compound, symmetry, functional, result
triclinic C16H8Br6IS12, P-1, r2SCAN+rVV10, number of electrons in occupied 2p states per C atom 3.0; number of electrons in occupied 1s states per H atom 0.6; band center ε_1s − E_F of occupied H states -6.46 eV; number of electrons in occupied 3p states per S atom 3.9; band center ε_3p − E_F of occupied S states -5.16 eV; number of electrons in occupied 5p states per I atom 4.9
rhombohedral Ag1 Pu3 S8 Tl4, R-3m, r2SCAN+rVV10, number of electrons in occupied 5f states per Pu atom 5.1; band center ε_5f − E_F of occupied Pu states -1.50 eV; number of electrons in occupied 3p states per S atom 4.5; band center ε_3p − E_F of occupied S states -2.77 eV